Crystal, Symmetry, Case, Method, Result
LiAlSiTe4, I-4, (301) surface, r²SCAN+rVV10, surface energy 0.5 J/m²
monoclinic Ta2VC3, "C2/m, No. 12", -, r²SCAN, density 11.79 g/cm³; energy above competing phases 45 meV/atom; cohesive energy 7.85 eV/atom; states at Fermi level 0.31 per eV per atom
Li2Ba4Cd3P6, Cmcm, -, r²SCAN+rVV10, formation energy -1.0 eV per atom
ScHf2Zr4Ti, P4/mmm, -, r²SCAN, states at the Fermi level per eV per atom of its element (Sc 3d) 1.04; states at the Fermi level per eV per atom of its element (Hf 5d) 1.09; states at the Fermi level per eV per atom of its element (Zr 4d) 1.31; states at the Fermi level per eV per atom of its element (Ti 3d) 1.69